Simulation summary

We ran WC on the cesium magnesium silver sulfide CsMgAgS$_{2}$ (No. 67) and found that its unit cell volume (Z = 4) is 527.9 Å³.